Simulation summary

We ran GFN1-xTB (tight binding) on ordered Ga0.75Al0.25As (Cm) and found that its volume of the unit cell is 374.6 Å³ and its number of atoms in the cell is 16. We ran r2SCANh on Sc16In15AlO48 (R3) and found that its unit cell volume (hexagonal axes) is 2875 Å³ and its number of formula units Z is 3. When Rh3Cu2In (P4/mmm) is calculated with GGA-PBEsol, the volume of the conventional unit cell is 82.65 Å³ and the number of formula units Z is 1. When Nd2Cu2O5 (Pbam) is calculated with r2SCAN+U, the unit cell volume (36 atoms) is 439.9 Å³. When C7H3F2P (P21/m) is calculated with r2SCAN+D3(BJ), the unit cell volume is 337.8 Å³ and the number of atoms in the cell is 26. We ran r²SCAN on Zr4AgAl3 (Pmmm) and found that its unit-cell volume is 155.3 Å³ and its number of atoms in the cell is 8. When Zn2AlSbN4 (Pmn21) is calculated with r²SCAN, the cell volume V (Z = 2) is 194.7 Å³. We ran HSE on MgB2SiO6 (R-3) and found that its unit cell volume (hexagonal axes) is 245.6 Å³ and its number of atoms in the cell is 30. When Zr2PdAl3 (R-3m) is calculated with MACE-MPA-0 (machine-learned potential), the cell volume (hexagonal axes) is 313.1 Å³ and the number of formula units Z is 3. When BaCuRuO5 (C2/c) is calculated with r2SCAN+U, the unit cell volume is 429.4 Å³ and the number of formula units Z is 4. We ran SevenNet-0 (machine-learned potential) on Y2OTe2 (P-6m2) and found that its unit cell volume is 139.7 Å³ and its number of formula units Z is 1. We ran r²SCAN on HoPt7Sb2 (I4/mmm) and found that its unit cell volume is 368.6 Å³ and its number of atoms in the cell is 20.